{"compound": "Sc2Te3 (scandium(III) telluride)", "space_group": "No. 163", "method": "r²SCAN+rVV10", "shear modulus [GPa]": 28.2, "Young's modulus [GPa]": 69.2, "Poisson ratio": 0.23, "density [g/cm³]": 5.24, "hydrostatic bulk modulus [GPa]": 42.0, "universal anisotropy index": 0.05, "observed": "Sc2Te3 (hexagonal): density 5.29 g/cm³ (298 K)"}